Simulation summary

* monoclinic HfGdF$_{7}$ (P2$_{1}$, #4): r2SCAN+rVV10 E$_{form}$ -4.23 eV atom⁻¹
* monoclinic Ga$_{2}$ZnRh$_{2}$La$_{3}$ (Cm, #8): PET-OMat-S (machine-learned potential) E$_{form}$ -0.62 eV atom⁻¹
* hexagonal SnPbTi$_{4}$ (P-6m2, #187): SevenNet-0 (machine-learned potential) E$_{form}$ -0.25 eV atom⁻¹
* orthorhombic Al$_{3}$YN$_{4}$ (Cmc2$_{1}$, #36): r2SCAN meta-GGA E$_{form}$ -1.59 eV atom⁻¹
* TaNb2Te6 (Cm): r2SCAN+rVV10 E$_{form}$ -0.51 eV atom⁻¹
* monoclinic ZnMgSi$_{2}$As$_{4}$ (Pc, #7): PET-MAD-S 1.6 (machine-learned potential) E$_{form}$ -0.33 eV atom⁻¹
* C17H14N2O (P-1): r2SCAN+rVV10 E$_{form}$ -0.03 eV atom⁻¹
* monoclinic Cr$_{2}$Ca$_{3}$Li$_{4}$N$_{6}$ (C2/m, #12): r2SCAN meta-GGA E$_{form}$ -0.93 eV atom⁻¹
* rhombohedral AlZnAg$_{2}$Sc$_{4}$ (R-3m, #166): r2SCAN+SOC E$_{form}$ -0.37 eV atom⁻¹
* tetragonal AgPtZr$_{4}$ (P4/mmm, #123): DFT (PBEsol) E$_{form}$ -0.42 eV atom⁻¹
* Ti2Co3Al (P4/mmm): r2SCAN meta-GGA (remark: doubtful: it includes the strain energy of another functional's geometry) E$_{form}$ -0.48 eV atom⁻¹
* chalcopyrite InLiSe$_{2}$: HSE06 hybrid DFT E$_{form}$ -1.01 eV atom⁻¹
* Fe2ZnAl (I-4m2): vdW-DF2 (remark: doubtful: it includes the strain energy of another functional's geometry) E$_{form}$ -0.10 eV atom⁻¹
* tetragonal Pd$_{14}$NbTi (P4/mmm, #123): r2SCAN meta-GGA E$_{form}$ -0.32 eV atom⁻¹
* Ca2NiRh4B4 (Fmmm): r2SCAN meta-GGA E$_{form}$ -0.64 eV atom⁻¹
* monoclinic BiSb$_{3}$O$_{6}$ (P2$_{1}$, #4): r2SCAN+rVV10 E$_{form}$ -1.43 eV atom⁻¹
* rhombohedral ordered Ca$_{0.5}$Sr$_{0.5}$F (R-3m, #166): DFT (PBEsol) E$_{form}$ -2.80 eV atom⁻¹
* CaRuP (P4/nmm): r2SCAN meta-GGA E$_{form}$ -0.92 eV atom⁻¹
* tetragonal TaLuO$_{4}$ (I4$_{1}$/amd, #141): HSE06 hybrid DFT E$_{form}$ -3.25 eV atom⁻¹
* Ga2Al2As2PSb (P2): PET-OMAD-S (machine-learned potential) E$_{form}$ -0.30 eV atom⁻¹
* rhombohedral YNaSe$_{2}$ (R-3m, #166): r2SCAN meta-GGA E$_{form}$ -2.00 eV atom⁻¹
* cubic Pd$_{3}$Li$_{2}$B (P4$_{3}$32, #212): HSE06 hybrid DFT E$_{form}$ -0.52 eV atom⁻¹
* rhombohedral Zr$_{3}$C$_{2}$O$_{2}$ (R-3m, #166): r2SCAN meta-GGA E$_{form}$ -2.05 eV atom⁻¹
* triclinic ordered TiGe$_{0.125}$Si$_{0.875}$ (P-1, #2): r2SCAN meta-GGA E$_{form}$ -0.77 eV atom⁻¹